Simulation summary

formula; symmetry; method; L* value; redness (a*); yellowness (b*); C*_ab
Zr3Cu2Zn; Cmmm; r2SCAN meta-GGA; 77; 0.00; 5; 5
HfPd9In2; P4/mmm, #123; r2SCAN meta-GGA; 84; -7; 1; 7
YRuRhSn; F-43m, #216; r2SCAN meta-GGA; 71; 4; -3; 5
VNi2Al5; I4/mmm, #139; r2SCAN meta-GGA; 78; 0.00; 3; 3
SrCu3Ge2; C2/m; r2SCAN meta-GGA; 76; 1; 9; 9
AgAuNb2S4; P-3m1, #164; r2SCAN meta-GGA; 67; 4; 8; 9
TiPdZn6; P4/mmm, #123; r2SCAN meta-GGA; 80; -1; 2; 2
RuIr6Ga; P4/mmm; r2SCAN meta-GGA; 89; -1; 2; 2
WMoCr; P3m1, #156; r2SCAN meta-GGA; 81; -1; 0.00; 1
Pd6SnTe; P4/mmm; r2SCAN meta-GGA; 83; 1; 1; 1
K2AgSnBr6; I4/m, #87; r2SCAN+rVV10; 38; 7; -9; 12
Ba3Ca4Au4; Immm, #71; r2SCAN meta-GGA; 84; -1; 6; 7
Y2Ni6B; R-3m; r2SCAN meta-GGA; 80; 0.00; 6; 6
LaPdSi2; Cmcm, #63; r2SCAN meta-GGA; 76; 1; 4; 4
Hf3Au; Pm-3n, #223; r2SCAN meta-GGA; 87; -4; 7; 8
YCuAg; C2/m, #12; r2SCAN meta-GGA; 79; 1; 9; 9